First-principles data

DFT-HSE06 run on MgCd₅S₂Te₄ (#156), under 1.5 GPa finished: lowest optical phonon at the zone centre (negative if imaginary) = 19.50 cm⁻¹
PBEsol0 run on Sr4SnSe5 (R-3m) finished: lowest optical phonon at the zone centre (negative if imaginary) = 33.58 cm⁻¹
PET-OMat-S (machine-learned potential) run on MgCdZn2 (I-4m2) finished: lowest optical phonon at the zone centre (negative if imaginary) = 72.82 cm⁻¹
PET-OMat-S (machine-learned potential) run on Mn-Ga compound MnGa (#63) finished: lowest optical phonon at the zone centre (negative if imaginary) = 50.37 cm⁻¹
SevenNet-l3i5 (machine-learned potential) run on monoclinic barium bismuthate (#12), (001) plane strained biaxially by -2% finished: lowest optical phonon at the zone centre (negative if imaginary) = 62.56 cm⁻¹
MACE-MPA-0 (machine-learned potential) run on AgCdAsS₄ (#82) finished: lowest optical phonon at the zone centre (negative if imaginary) = 40.62 cm⁻¹
DFT-r2SCAN run on Pt2Mo-type MoNi2 (Immm) finished: lowest optical phonon at the zone centre (negative if imaginary) = 156.0 cm⁻¹
DFT-PBEsol run on Cd₅SSe₂Te₂ (#160) finished: lowest optical phonon at the zone centre (negative if imaginary) = 36.09 cm⁻¹